Simulation summary

Formula & Space group & Functional & Remark & Total magnetic moment [μB per formula unit] \\
\hline
Mn2Pd5Zn & Pbam & r2SCAN & - & 8.98 \\
BaGdO2 & R-3m & HSE06 & other calculations of this phase find no net moment & 7.06 \\
Mg2CdPuO6 & R3 & r2SCAN+U & - & 2.0 \\
ScCrAsO6 & P4_2nm & r2SCAN+U & - & 2.00 \\
FeSb3C8N8H20F24 & P1 & HSE06+D3 & the magnetic order is undecided & 3.00 \\
InGa7As8 & F-43m & r2SCAN+rVV10 & - & 0.00 \\
Mn3IrH & P-4m2 & r2SCAN & - & 0.00 \\
CaTa2O4 & Pnnm & HSE06 & - & 0.00 \\
Mg2MnFe2H10 & P1 & r2SCAN & - & 0.00 \\
Sr3Tm2Si5 & P2_1/m & r2SCAN & 4f moments left out; the magnetic order is undecided & 0.18 \\
FeHf2NbO8 & Cmm2 & LDA & another spin order may be lower & 5.00 \\
Li12Te5I2 & R-3m & r2SCAN+rVV10 & - & 0.00 \\
Ba2PbMoO6 & P4/mmm & r2SCAN & another spin order may be lower & 0.98 \\
TaFeIr2 & I-4m2 & LDA & not the ground state & 0.00 \\
Lu2GeTe & R-3m & r2SCAN+rVV10 & - & 0.00 \\
RuIr2NbO8 & Cmm2 & revPBE & - & 0.46 \\
Ru2Co3Ni3 & P-4m2 & PBEsol & doubtful; another spin order may be lower & 5.15 \\
LaAuSn & P-62m & r2SCAN & - & 0.00 \\
Ti2RuZn & Fm-3m & r2SCAN & - & 0.00 \\
Ni7Ga16SeS32 & C2/m & r2SCAN+rVV10 & - & 2.00 \\
Ti5Fe2GeC5 & P4/mmm & r2SCAN & - & 0.00 \\
CrSe2 & Pa-3 & LDA (VWN) & another spin order may be lower & 2.13 \\
KNaPtH4 & Pmmm & HSE06 & - & 0.00 \\
L10 FePt & P4/mmm & r2SCANh & - & 3.65 \\
CrNi2Ir & P4_2/mmc & r2SCAN & - & 1.4 \\
Sr2BeMnO5 & Imma & r2SCAN & - & 0.00 \\
AcSbTe3S & P4/nmm & r2SCAN+rVV10 & - & 0.00 \\
KMgH3 & Pm-3m & r2SCAN & - & 0.00 \\
Sc2TiCN2 & P-3m1 & r2SCAN & - & 0.00 \\
Br2O & I4_1/amd & r2SCAN+D4 & - & 0.00 \\
TlY2AsSe2 & R-3m & r2SCAN+rVV10 & - & 0.00 \\
CaCo2Ga2 & I4/mmm & r2SCAN & - & 0.00 \\